First-principles data

Formula & Symmetry & Case & expt. & Functional & Remark & Result \\
\hline
Al2SSe2 & Imm2 & neutral S interstitial, 45-atom cell & - & mBJ & - & calculated widest gap near the Fermi level 3.101 eV; calculated gap between filled and empty levels 3.101 eV \\
trigonal CdAg$_{2}$K$_{3}$Cl$_{9}$ & P-3m1, trigonal & - & - & r²SCAN+rVV10 & - & mean Bader charge (K) 0.90 e; mean Bader charge (Ag) 0.84 e; mean Bader charge (Cd) 1.21 e; mean Bader charge (Cl) -0.62 e \\
Cu2ZnGeSe4 & I-4 & - & Cu2ZnGeSe4 (phase not stated): thermal conductivity = 3.21 W/(m K) (300 K) & DFT (r2SCAN) & - & lowest optical phonon at the zone centre (negative if imaginary) 62.39 cm⁻¹; mean lattice thermal conductivity at 300 K 6.271 W/(m K); lattice thermal conductivity across the c axis at 300 K 6.150 W/(m K); lattice thermal conductivity along the c axis at 300 K 6.514 W/(m K); mean lattice thermal conductivity at 300 K with a single isotope of each element 6.340 W/(m K) \\
Ca8Pd3Pt2 & Cmmm & - & - & DFT (r2SCAN) & - & nearest neighbours (Ca–Pd) 2.99 Å; nearest neighbours (Ca–Pt) 3.00 Å \\
trigonal Pb$_{2}$AuNi & P-3m1, trigonal & - & - & DFT (PBEsol) & - & lowest optical phonon at the zone centre (negative if imaginary) 80.86 cm⁻¹ \\
WBaO$_{4}$-II & - & - & - & hybrid DFT (HSE06) & - & calculated band gap 5.16 eV \\
orthorhombic Dy-Ni-Ga compound DyNiGa$_4$ & Cmcm, no. 63 & - & - & DFT (r2SCAN) & - & resistivity times mean free path along worst axis 25.6 ×10⁻¹⁶ Ω m² \\
Rb3V5O14 & P31m & - & - & DFT (r2SCAN) & signs depend on the cell's orientation & ions' part of the Pockels coefficient (r51) 11.2 pm/V; ions' part of the Pockels coefficient (r13) 1.72 pm/V; ions' part of the Pockels coefficient (r11) -1.41 pm/V; ions' part of the Pockels coefficient (r33) -1.06 pm/V \\
vacancy-ordered double perovskite HfCs$_{2}$Br$_{6}$ & Fm-3m, cubic & - & - & DFT (r2SCAN) & - & lowest optical phonon at the zone centre (negative if imaginary) 31.48 cm⁻¹; mean electronic relative permittivity 3.139; long-wavelength refractive index (mean over directions) 1.772; birefringence (extraordinary less ordinary index) 0.000 \\
Ba6SrCuSn8O24 & Pmm2 & - & - & r²SCANh & - & density 6.90 g/cm³; energy above competing phases 50 meV/atom \\
orthorhombic ZnSr$_{3}$O$_{4}$ & Cmmm, orthorhombic & - & - & DFT (PBEsol) & - & lowest optical phonon at the zone centre (negative if imaginary) -86.00 cm⁻¹ \\
AlN (11-20) (P6$_{3}$mc)/Bi$_{2}$MoO$_{6}$ (120) (Pca2$_{1}$) stack & - & - & - & r²SCAN+rVV10 & - & work of separation 1.72 J/m²; shortest distance across 1.75 Å; interface dipole 0.09 eV \\
chalcopyrite SnZnN$_{2}$ & - & - & - & DFT (r2SCAN) & - & lowest optical phonon at the zone centre (negative if imaginary) 141.4 cm⁻¹; mean lattice thermal conductivity at 300 K 46.68 W/(m K); lattice thermal conductivity across the c axis at 300 K 45.24 W/(m K); lattice thermal conductivity along the c axis at 300 K 49.57 W/(m K); mean lattice thermal conductivity at 300 K with a single isotope of each element 54.37 W/(m K) \\
monoclinic Ir$_{2}$La$_{6}$O & P2$_{1}$/c, monoclinic & - & - & r²SCAN with the coupling to phonons & - & Sommerfeld coefficient γ in r2SCAN 19.35 mJ/(mol K²) \\
RbYO2 & R-3m & Y on Rb's site, in the growth that favours it most & - & r²SCAN with HSE06 band edges & further charges may be stable & formation energy with Fermi level at valence band top (charge +2) -4.41 eV; formation energy with Fermi level at valence band top (charge +1) -0.17 eV; formation energy with Fermi level at valence band top (charge 0) 4.93 eV \\
orthorhombic GaMnNb & Imma, orthorhombic & - & - & DFT (r2SCAN) & - & volume 15.2 Å³ per atom \\
Ca2GdMoO6 & P21/c & - & - & r²SCAN+U & - & nearest neighbours (Mo–O) 1.91 Å; nearest neighbours (Gd–O) 2.26 Å; nearest neighbours (Ca–O) 2.30 Å \\
InAs (110) (F-43m)/PbSe (110) (Fm-3m) interface & - & - & - & r²SCAN+rVV10 with HSE06 band edges & - & valence offset (film less substrate) -0.0904 eV; conduction offset (film less substrate) -0.110 eV \\
orthorhombic Sc$_{2}$CaTe$_{4}$ & Imma, orthorhombic & - & - & r²SCAN+rVV10 & - & bulk over shear modulus 1.52; longitudinal sound speed 3.98 km/s; transverse sound speed 2.36 km/s; mean sound speed 2.61 km/s; Debye temperature 248 K; minimum lattice thermal conductivity 0.49 W/(m K) \\
ZrTiS6 & Pm & - & - & DFT (r2SCAN) & - & r2SCAN gap without the coupling 0.88 eV \\
Fe5Co6Al & Immm & - & - & DFT (r2SCAN) & - & bulk modulus 201 GPa \\
rhombohedral FeBiO$_{3}$ & R3c, rhombohedral & - & density = 8.33 g/cm³ (rhombohedral R3c, powder, X-ray density, XRD Rietveld) & r²SCAN+U & - & energy above hull 4 meV/atom; density 8.29 g/cm³; formation energy with spin-orbit coupling -1.440 eV/atom \\
monoclinic Ag$_{2}$Cl$_{2}$F & Cc, monoclinic & - & - & hybrid DFT (HSE06) & - & calculated band gap 0.00 eV \\
Na3ScCr2O6 & C2/m & - & - & r²SCAN+U shifted to the HSE06 gap & - & refractive index at long wavelengths 1.90; electronic permittivity 3.62; refractive index at 589 nm 1.94; birefringence at long wavelengths 0.133; birefringence at 589 nm 0.146; Abbe number 37 \\